Simulation summary

Calculations on BaSrGa2Se5 [Pbca] with PET-MAD, harmonic, on a structure that the potential relaxed and DFT didn't yield an ω_upper/ω_lower of the lowest phonon gap (MLIP, 1 if none) of 1.1, a vibrational zero-point energy calculated with a machine learning force field of 24.9 meV per atom and a S_vib (298 K, MLIP) of 359.1 J/(mol K). Calculations on Zr4Nb4Mo [I4/mmm] with PBEsol+DMFT yield an electronic specific heat coefficient of 32.940 mJ/(mol K²). With r2SCAN, we obtain for Mg2AgAu2 [C2/m] an energy above the ground-state hull of 100 meV per atom, a cohesive energy per atom of 3.02 eV per atom, a density of states at the Fermi energy of 0.26 per eV per atom, a bare Sommerfeld coefficient of 3.05 mJ/(mol K²), a density ρ of 10.44 g/cm³ and a formation energy per atom including spin-orbit coupling of -0.397 eV per atom. Calculations on Co3Cu2Ni [C2/m] with PBEsol+DMFT yield an electronic specific heat coefficient of 105.90 mJ/(mol K²). Calculations on the (1 0 0) surface of TaFeSi [Pnma] (6.1 Å thick film) with PBEsol+DMFT (remark: doubtful: the result may owe much to the strain of another method's geometry) yield an electronic specific heat coefficient of 17.262 mJ/(mol K²). With r2SCAN, we obtain for La2Ru2Al2C [C2/m] an energy above the ground-state hull of 12 meV per atom, a cohesive energy per atom of 5.57 eV per atom, a density of states at the Fermi energy of 0.51 per eV per atom, a bare Sommerfeld coefficient of 8.33 mJ/(mol K²) and a density ρ of 6.39 g/cm³. Calculations on Ti4Co3Rh [R-3m] with r2SCAN yield an energy above the ground-state hull of 3 meV per atom, a cohesive energy per atom of 5.30 eV per atom, a density of states at the Fermi energy of 0.69 per eV per atom, a bare Sommerfeld coefficient of 12.96 mJ/(mol K²) and a density ρ of 7.11 g/cm³. With r2SCAN, we obtain for MgRuSn4 [I4/mcm] an isochoric molar heat capacity at 50 K of 55.2 J/(mol K), an isochoric molar heat capacity at 100 K of 106.8 J/(mol K), an isochoric molar heat capacity at 200 K of 136.2 J/(mol K), an isochoric molar heat capacity at 298 K of 143.4 J/(mol K), an isochoric molar heat capacity at 600 K of 148.2 J/(mol K) and an isochoric molar heat capacity at 1000 K of 148.8 J/(mol K).